Simulation summary

* zirconium(IV) silicate [I4$_{1}$/amd, No. 141]: r2SCAN+D4 magnetic moment 0.00 μB/formula unit
* chromium disilicide [Fm-3m, No. 225]: r2SCAN+rVV10 (remark: another spin order may be lower) net moment 3.02 μB/formula unit
* TlAuS$_{2}$ [P4$_{2}$/m, No. 84]: HSE06+D3 total spin moment 0.00 μB/formula unit
* YZnPO [R-3m, No. 166]: DFT-HSE06 magnetic moment 0.00 μB/formula unit
* Y$_{4}$Cu$_{2}$AuSb$_{8}$ [P-4m2, No. 115]: r2SCAN+rVV10 total spin moment 0.00 μB per formula unit
* rock-salt nickelous oxide: DFT-PBEsol (remark: not the ground state; doubtful) magnetic moment per formula unit 1.16 μB
* Sr$_{2}$CuF$_{6}$ [Cmce, No. 64]: PBEsol+U net magnetic moment 1.00 μB/formula unit
* CuMg$_{5}$O$_{6}$ [C2/m, No. 12]: r2SCAN+U total magnetic moment per formula unit 0.00 μB
* Sc$_{2}$Hf$_{5}$O$_{13}$ [P1, No. 1]: DFT-PBE net moment 0.00 μB/formula unit
* Hf2TiN [C2221]: DFT-r2SCAN net moment per formula unit 0.00 μB
* PuSb [P4/mmm]: PBEsol+SOC (remark: other calculations of this phase find no net moment) total magnetic moment per formula unit 5.37 μB
* TlSbSe$_{2}$ [P2$_{1}$/m, No. 11]: HSE06+D3 net magnetic moment 0.00 μB per formula unit